r2SCAN+rVV10 gives monoclinic La₆AsP₂S₃ (C2/m, no. 12) an interband ε2 (0.5 eV) of 3.5, an interband ε2 (0.75 eV) of 1.1, an interband ε2 (1 eV) of 0.44, an interband ε2 (1.25 eV) of 0.25, an interband ε2 (1.5 eV) of 0.22 and an interband ε2 (2 eV) of 0.78.
r²SCAN predicts that monoclinic Ca₂RhF₈ (C2/m, no. 12) has a gap slope with pressure of -10.9 meV/GPa, a calculated gap slope with log volume of 0.78 eV, a calculated least direct gap slope with log volume of 0.51 eV, a log moment slope with log volume of 0.05 and a hydrostatic bulk modulus of 71.1 GPa.
r2SCAN+U+rVV10 predicts that trigonal Cs₃BaMn₂Br₉ (P3̄m1, no. 164) has a volume of 36 Å³ per atom.
r2SCAN+U predicts that monoclinic Ti₃O₅ (C2/m, no. 12) (at T = 300 K) has a median free path (heat carriers) of 29 nm, a median speed (heat carriers) of 3.8 km/s and a median lifetime (heat carriers) of 6.3 ps.